Simulation summary

With r2SCAN meta-GGA, we obtain for trigonal Li$_{2}$ZrF$_{6}$ a bulk modulus of 66 GPa.
With DFT (PBEsol), we obtain for Ti$_{2}$TaRu$_{3}$ in P4/mmm a bulk modulus of 244 GPa.
With DFT-LDA, we obtain for CsRb$_{2}$I$_{3}$ in P$\bar{3}$m1 a bulk modulus of 18 GPa.
Calculations on CaIr in Pm$\bar{3}$m with r2SCAN meta-GGA yield a bulk modulus of 95 GPa.
Calculations on CsBi$_{2}$ in Fd$\bar{3}$m with DFT (PBEsol) yield a bulk modulus of 33 GPa.
With DFT (PBEsol), we obtain for NiAs-type ScTe in P63/mmc a bulk modulus of 71 GPa.
With r2SCAN meta-GGA, we obtain for Gd$_{2}$Ru$_{3}$Ir in P6$_{3}$/mmc a bulk modulus of 169 GPa.
Calculations on BaInGa in P6$_{3}$/mmc with r2SCAN meta-GGA yield a bulk modulus of 37 GPa.
Calculations on SrFe$_{2}$OSe$_{2}$ in Pmmn with r2SCAN meta-GGA yield a bulk modulus of 59 GPa.
Calculations on CoNi$_{3}$Al$_{2}$ in P$\bar{3}$m1 with r2SCAN meta-GGA yield a bulk modulus of 182 GPa.
With SevenNet-l3i5 (machine-learned potential), we obtain for SiTiN$_{2}$ in R$\bar{3}$m a bulk modulus of 314 GPa.
Calculations on B$_{4}$Sb$_{3}$P in P$\bar{4}$3m with DFT (PBEsol) yield a bulk modulus of 118 GPa.
Calculations on zinc blende GaP in F$\bar{4}$3m ((001) in-plane biaxial strain of -1%) with DFT (PBEsol) yield a bulk modulus of 90 GPa. Experimentally, unstrained GaP (cubic, F-43m) has a bulk modulus of 89 GPa.
With DFT (PBE), we obtain for rock salt KBr in Fm$\bar{3}$m (under 1.5 GPa) a bulk modulus of 20 GPa. In the lab, KBr (Fm-3m) at ambient pressure shows a bulk modulus of 14.8 GPa.
Calculations on BeB2O4 in Cc (no spin) with r2SCAN meta-GGA yield a bulk modulus of 245 GPa.
With r²SCAN+rVV10, we obtain for BiAuTe in C2/c a bulk modulus of 40 GPa.